Calculated properties

- C_Si at the A-type CoSi2/Si(111) interface, 0.65 x 10^14 cm^-2: DFT (r2SCAN) (remark: another sort of site lies lower; an idealized interface; this method failed its lab check) Δφ_Bn, doped minus clean interface 0.00 eV
- Er3Si5(0001)/Si(111) interface with B substituted for Si, 0.65 x 10^14 cm^-2: DFT (r2SCAN) (remark: another sort of site lies lower; an idealized interface; this method failed its lab check) Δφ_Bn, doped minus clean interface 0.27 eV
- TiSi(001)/Si(111) interface with Te substituted for Si, 0.49 x 10^14 cm^-2: DFT (r2SCAN) (remark: an idealized interface; this method failed its lab check) Δφ_Bn, doped minus clean interface -0.05 eV
- Zr in place of Ni at the interface of NiSi(100) on Si(111), 0.65×10¹⁴ per cm²: DFT (r2SCAN) (remark: another sort of site lies lower; an idealized interface; this method failed its lab check) Δφ_Bn, doped minus clean interface 0.03 eV
- Sc dopant on the interfacial Ni site of the NiGe(101)/Ge(111) contact, 1.79 x 10^14 cm^-2: DFT (r2SCAN) (remark: another sort of site lies lower; a nearly equal site gives another shift; the Fermi level reaches a band edge; a lone dopant may differ; an idealized interface; this method failed its lab check) Δφ_Bn, doped minus clean interface 0.09 eV